SevenNet-0 (machine-learned potential) predicts that TiO2(B) has a cell volume (24 atoms) of 293.3 Å³.